First-principles data

With r2SCAN meta-GGA, we obtain for HgGa2O4 (Fd-3m) a unit-cell volume (56 atoms) of 656.9 Å³.
With DFT-LDA, we obtain for bcc Pb a unit-cell volume (2 atoms) of 57.82 Å³.
With r2SCAN+rVV10, we obtain for Cs2Ti2BeAs4 (P42/mcm) a unit-cell volume of 497.3 Å³ and a number of atoms in the cell of 18.
With r2SCAN meta-GGA, we obtain for CaAg<sub>8</sub>Bi<sub>3</sub> (P3m1) a unit-cell volume of 260.0 Å³ and a number of formula units Z of 1.